First-principles data

We ran r2SCAN+D3(BJ) on InHSe [P-1] and found that its unit-cell volume (6 atoms) is 146.9 Å³ and its volume per atom is 24.48 Å³.